First-principles data

AlN (aluminum nitride) (No. 216)
functional: MS2
unit-cell volume (8 atoms): 83.92 Å³

In4P3Sb (No. 25)
functional: GFN1-xTB (tight binding)
unit-cell volume: 225.3 Å³
number of atoms in the cell: 8
volume per atom: 28.17 Å³

Ti4Al3 (P6/mmm)
functional: HSEsol
unit-cell volume (Z = 1): 110.1 Å³

KBa2InS4 (No. 36)
functional: r2SCAN+rVV10
unit-cell volume: 881.6 Å³
number of atoms in the cell: 32

Ni2BiSb (No. 187)
functional: SevenNet-0 (machine-learned potential)
unit-cell volume (Z = 1): 74.24 Å³

K3AlF6 (potassium hexafluoroaluminate) (No. 225)
functional: r2SCAN+rVV10
unit-cell volume: 612.8 Å³
number of atoms in the cell: 40

Hf2B2O7 (No. 62)
functional: HSE06
unit-cell volume (Z = 4): 426.8 Å³

CsZr16Se18 (No. 25)
functional: r2SCAN
unit-cell volume (70 atoms): 1555 Å³
volume per atom: 22.21 Å³

CaYPS (No. 123)
functional: HSE06
unit-cell volume: 91.72 Å³
number of atoms in the cell: 4

Cu2AuSiSe4 (I-42m)
functional: r2SCAN
unit-cell volume (Z = 2): 347.4 Å³

Pd4Ni2Pt3 (No. 42)
functional: PET-OMat-S (machine-learned potential)
unit-cell volume (Z = 4): 521.7 Å³

IrGa (No. 194)
functional: r2SCAN
unit-cell volume (4 atoms): 63.55 Å³

C2P4O4Se3 (No. 15)
functional: SevenNet-0+D3(BJ) (machine-learned potential)
unit-cell volume (52 atoms): 996.9 Å³

Li3SrGaTe4 (No. 215)
functional: SevenNet-0+D3(BJ) (machine-learned potential)
unit-cell volume (Z = 1): 276.6 Å³

W2SiS6 (Aem2)
functional: optB86b-vdW
unit-cell volume: 815.0 Å³
number of atoms in the cell: 36

Mg2Sc3TiS8 (No. 166)
functional: r2SCAN
unit-cell volume (hexagonal axes): 891.2 Å³
number of formula units Z: 3